First-principles data

formula & symmetry & system & method & remark & result \\
\hline
RuY$_2$O$_6$ & P2$_1$/c & - & DFT (r2SCAN) & - & magnetic moment 0.00 μB per atom \\
SnHgS$_2$ & P6$_3$mc & - & rVV10 & - & lowest Γ-point phonon frequency excluding acoustic modes (imaginary reported as negative) 12.88 cm^-1 \\
NpCs$_3$O$_2$Cl$_4$ & C2/c & (100) slab, half a plane of Cs termination above Cl, from the bulk band edges & hybrid DFT (HSE06) & - & conduction band minimum below the vacuum level 1.11 eV \\
Ga$_3$Ir$_4$HfY$_2$ & P-4m2 & - & DFT (r2SCAN) & - & L* (CIELAB colour) 74; colour parameter a* 4; CIELAB b* -4; C*$_{ab}$ 6 \\
TcRu$_{11}$O$_{47}$Br & P1 & - & optB86b-vdW & - & volumetric mass density 3.51 g cm⁻³; energy relative to competing phases 28 meV/atom \\
BiSr$_2$Cs$_2$Sb & P4mm & - & r²SCAN+rVV10 shifted to the HSE06 gap & - & long-wavelength index of refraction 2.51; clamped-ion dielectric permittivity ε(∞) 6.30; real part of the complex refractive index at 589 nm 3.26; birefringence Δn at long wavelengths 0.016; birefringence at 589 nm 0.217; direct absorption onset at α = 1 μm⁻¹ 2.07 eV \\
GaReSi & P4/nmm & temp. 300 K & DFT (r2SCAN) & - & force from third-order IFCs as % of that from second-order IFCs at classical thermal displacements 11; four-phonon share of heat-carrying phonon scattering in per cent 6; percentage contribution of tunneling to thermal conductivity 1 \\
InSnO3 & P-31m & - & AM05 & doubtful: it includes the strain energy of another functional's geometry & E$_{form}$ -1.37 eV/atom \\
Ba$_5$OS$_4$ & I4 & - & r²SCAN+rVV10 & - & rms thermal displacement of Ba atoms parallel to c at 298 K 0.108 Å; rms displacement of Ba perpendicular to c at 298 K 0.112 Å; rms thermal displacement of O atoms parallel to c at 298 K 0.133 Å; rms displacement of O perpendicular to c at 298 K 0.160 Å; rms thermal displacement of S atoms parallel to c at 298 K 0.108 Å; rms displacement of S perpendicular to c at 298 K 0.107 Å \\
rhombohedral potassium niobium oxide & R3m & p-type carriers & r²SCAN + spin-orbit coupling & - & thermoelectric power (TEP) at 900 K with doping of 1e+18 per cubic centimetre 855 μV/K; thermoelectric power (TEP) at 900 K with doping of 1e+19 per cubic centimetre 657 μV/K; thermoelectric power (TEP) at 900 K with doping of 1e+20 per cubic centimetre 458 μV/K; thermoelectric power (TEP) at 900 K with doping of 1e+21 per cubic centimetre 260 μV/K \\
AuCa$_3$N & Pnma & - & DFT (r2SCAN) & - & Ca 3d PDOS at E$_F$ (states/eV/Ca atom) 0.38; Au 5d PDOS at E$_F$ (states/eV/Au atom) 0.026; N 2p PDOS at E$_F$ (states/eV/N atom) 0.18 \\
P-3m1 HfS$_2$(0001)/Fm-3m SrF$_2$(111) interface & - & - & r²SCAN+rVV10 & - & interfacial work of separation 0.24 J m⁻²; minimum atom–atom distance between film and substrate 2.99 Å; potential step due to the interface dipole 0.14 eV \\
ZrS3 on WSi2N4 & - & - & r²SCAN+rVV10 with HSE06 band edges & this method failed a lab check: barrier for holes & valence-band offset (WSi$_2$N$_4$ minus ZrS$_3$) 0.909 eV \\
Pb4SSe3 & R-3m & - & PET-MAD-S 1.6 (machine-learned potential) & - & lowest Γ-point phonon frequency excluding acoustic modes (imaginary reported as negative) 33.33 cm^-1 \\
Ir$_2$MgPr$_2$ & Immm & - & DFT (r2SCAN) & - & V/N 22.8 Å3/atom \\
AgNb3O8 & Ibam & interstitial O & hybrid DFT (HSE06) & - & ε(1+/0) − E$_v$ 0.75 eV; E$_c$ − ε(1+/0) 2.29 eV; ε(0/2-) − E$_v$ 1.83 eV; E$_c$ − ε(0/2-) 1.21 eV \\